First-principles data

Compound; Symmetry; Case; measured; Theory; Remark; Result
CuPtAg4; C2/m; -; -; HSE06 hybrid DFT; -; "electronic density of states near the Fermi level (within about 0.2 eV) 0.264 states/eV per atom; Hill-averaged shear modulus GH 35.44 GPa; modulus of elasticity (Hill average) 96.34 GPa; VRH Poisson's ratio 0.359; aggregate compressional wave velocity VP 3.710 km s⁻¹; polycrystalline transverse sound velocity 1.740 km s⁻¹"
omega-phase Ti; -; -; -; HSE06 hybrid DFT; -; "electronic density of states near the Fermi level (within about 0.2 eV) 0.469 states/eV per atom; mean magnitude of the group velocity on the Fermi surface 2.275 10⁵ m/s"
alpha′-CoFe; -; -; ordered moment 2.9 μB (for Fe); DFT (PBEsol); -; "electronic density of states near the Fermi level (within about 0.2 eV) 0.784 states/eV per atom; mean magnitude of the group velocity on the Fermi surface 3.761 10⁵ m/s; near-EF spin polarization -60.27 %; maximum local spin moment 2.742 μB"
orthorhombic Fe5Al3; Cmmm; -1.5% uniaxial strain along [001]; -; PBEsol+SOC; -; "electronic density of states near the Fermi level (within about 0.2 eV) 0.955 states/eV per atom; maximum local spin moment 1.993 μB; max. abs. orbital moment on a single atom 0.037 μB"
tetragonal RuCo6Ni; P4/mmm; -; -; LDA (VWN); -; "electronic density of states near the Fermi level (within about 0.2 eV) 1.558 states/eV per atom; near-EF spin polarization -21.47 %; maximum local spin moment 1.638 μB"
PtAu3; P4/mmm; -; -; TPSS; -; "electronic density of states near the Fermi level (within about 0.2 eV) 0.399 states/eV per atom; mean magnitude of the group velocity on the Fermi surface 8.242 10⁵ m/s"
Ti2TaSi6; C222; -; -; r2SCAN meta-GGA; -; electronic density of states near the Fermi level (within about 0.2 eV) 0.277 states/eV per atom
tetragonal SrLaRh2N2; P-4m2; -; -; DFT (PBEsol); -; "electronic density of states near the Fermi level (within about 0.2 eV) 0.349 states/eV per atom; Hill-averaged shear modulus GH 49.72 GPa; modulus of elasticity (Hill average) 131.2 GPa; single-crystal elastic constant C11 327.1 GPa; single-crystal elastic constant C12 70.69 GPa; single-crystal elastic constant C13 61.56 GPa"
BaIrSiO6; P312; -; -; TM; -; "electronic density of states near the Fermi level (within about 0.2 eV) 0.373 states/eV per atom; near-EF spin polarization 38.43 %; maximum local spin moment 1.336 μB"
tetragonal Sr2RuAgSi2; P-4m2; -; -; r²SCAN+rVV10; -; electronic density of states near the Fermi level (within about 0.2 eV) 0.473 states/eV per atom
orthorhombic NbW4Mo(010) surface; Amm2; 9.5 Å film; -; HSEsol; doubtful: the cells may differ in a second way, such as a distortion that only some of them made, so their differences needn't come from the stated change; electronic density of states near the Fermi level (within about 0.2 eV) 0.640 states/eV per atom
tetragonal Ba2MgAl7; P-4m2; -; -; OFR2; doubtful; electronic density of states near the Fermi level (within about 0.2 eV) 0.274 states/eV per atom
hexagonal LiBeAs; P-6m2; -; -; r²SCAN+D3(BJ); -; "electronic density of states near the Fermi level (within about 0.2 eV) 0.172 states/eV per atom; mean magnitude of the group velocity on the Fermi surface 13.00 10⁵ m/s"
orthorhombic WAg(001) surface; Cmme; 9.3 Å film; -; DFT (PBEsol); -; electronic density of states near the Fermi level (within about 0.2 eV) 0.595 states/eV per atom
Hf2MoPd; P4/mmm; -; -; HSE06 hybrid DFT; -; "electronic density of states near the Fermi level (within about 0.2 eV) 0.519 states/eV per atom; mean magnitude of the group velocity on the Fermi surface 5.211 10⁵ m/s; Hill-averaged shear modulus GH 55.46 GPa; modulus of elasticity (Hill average) 149.0 GPa; single-crystal elastic constant C11 264.4 GPa; single-crystal elastic constant C12 126.5 GPa"
trigonal HfNbPtSe6; P3m1; -; -; rVV10; -; electronic density of states near the Fermi level (within about 0.2 eV) 0.341 states/eV per atom
tetragonal BaCuZnGe2; I-4m2; -; -; BEEF-vdW; -; electronic density of states near the Fermi level (within about 0.2 eV) 0.329 states/eV per atom
rhombohedral CuIn2Bi; R3m; +2.4% biaxial strain in the (0001) plane, other dimensions held; -; DFT-LDA; -; "electronic density of states near the Fermi level (within about 0.2 eV) 0.450 states/eV per atom; mean magnitude of the group velocity on the Fermi surface 8.803 10⁵ m/s"
Ni6AlAs; P4/mmm; -; -; HSE12s; -; electronic density of states near the Fermi level (within about 0.2 eV) 0.424 states/eV per atom
tetragonal La3MnSb; P4mm; -; -; HSE06 hybrid DFT; -; electronic density of states near the Fermi level (within about 0.2 eV) 0.440 states/eV per atom
monoclinic Hf2ZrTiN4; C2/m; +2% uniaxial strain along [100], other dimensions held; -; DFT-LDA; -; electronic density of states near the Fermi level (within about 0.2 eV) 0.371 states/eV per atom
cubic Sc2Ni6B; Fm-3m; -; -; DFT-LDA; -; electronic density of states near the Fermi level (within about 0.2 eV) 0.699 states/eV per atom
Ti2TaMo3; -; slab model of the (110) surface, about 9 Å thick, with W for the outermost Ti; -; HISS; -; electronic density of states near the Fermi level (within about 0.2 eV) 0.572 states/eV per atom
tetragonal MoIrZn; P4mm; -; -; HSE06 hybrid DFT; -; "electronic density of states near the Fermi level (within about 0.2 eV) 0.312 states/eV per atom; Hill-averaged shear modulus GH 126.2 GPa; modulus of elasticity (Hill average) 313.3 GPa; single-crystal elastic constant C11 484.1 GPa; single-crystal elastic constant C12 65.59 GPa; single-crystal elastic constant C13 138.3 GPa"
orthorhombic LaNi3Cu2; Cmmm; -; -; HSE06 hybrid DFT; -; electronic density of states near the Fermi level (within about 0.2 eV) 0.320 states/eV per atom
orthorhombic Ti2Nb2CN3; Amm2; -; -; optB88-vdW; -; electronic density of states near the Fermi level (within about 0.2 eV) 0.727 states/eV per atom
rhombohedral MoGeO2; R-3m; -3% uniaxial strain along [11-20], other dimensions held; -; DFT-LDA; doubtful; electronic density of states near the Fermi level (within about 0.2 eV) 0.326 states/eV per atom
LaNiAl4Ge2; R-3m; +1% biaxial strain in the (0001) plane; -; HISS+SOC; -; "electronic density of states near the Fermi level (within about 0.2 eV) 0.164 states/eV per atom; elastic strain energy 2.479 meV/atom; average in-plane stress (tensile positive) 2.007 GPa"
trigonal Ta3W2Mo4; P-3m1; -; -; HSE06 hybrid DFT; doubtful; electronic density of states near the Fermi level (within about 0.2 eV) 0.350 states/eV per atom
tetragonal CePtSi; I41md; at 4.5 GPa; -; HSE06 hybrid DFT; -; electronic density of states near the Fermi level (within about 0.2 eV) 0.763 states/eV per atom
TaPt; Pm-3m; -; -; OFR2; -; "electronic density of states near the Fermi level (within about 0.2 eV) 1.351 states/eV per atom; mean magnitude of the group velocity on the Fermi surface 4.503 10⁵ m/s"
Nb3Mo3PbGe; R3; +3% uniaxial strain along [0001], other dimensions held; -; DFT (PBEsol); -; "electronic density of states near the Fermi level (within about 0.2 eV) 0.454 states/eV per atom; elastic strain energy 14.03 meV/atom; uniaxial tensile stress (negative in compression) 8.633 GPa"